Computed values

Task: estimate the r2SCAN+U+rVV10 result for Mn2FeO6 (space group P-31m).
Answer: magnetic moment per atom 0.89 μB/atom

Task: estimate the vdW-DF-C09 result for the (0 0 1) facet of K2OsBr6 (potassium hexabromoosmate(IV)) (space group C2/m) (film thickness 5.9 Å).
Answer: magnetic moment per atom 0.22 μB/atom

Q: What does DFT-r2SCAN give for CrFeAl4 (space group P1)?
A: The magnetic moment per atom is 0.00 μB/atom.

Task: estimate the r2SCANh result for Ba8Se5S2 (space group I4/mmm).
Answer: magnetic moment per atom 0.00 μB/atom